{"formula": "amorphous Si63Mg24B13 oxide", "xc": "r2SCAN+rVV10", "remark": "a learned potential made the glass", "longitudinal acoustic velocity [km s⁻¹]": 5.74, "transverse speed of sound [km s⁻¹]": 3.31}
{"formula": "gamma-CuI", "xc": "r2SCAN+rVV10", "longitudinal elastic wave velocity [km s⁻¹]": 3.39, "transverse sound velocity v_t [km s⁻¹]": 1.62, "Debye temperature (Θ_D) [K]": 179, "measured": "longitudinal speed of sound = 2.797 km/s (zincblende, single crystal, 300 K, Hill average of single-crystal constants, ultrasonic pulse), Debye temperature = 181 K (zincblende)"}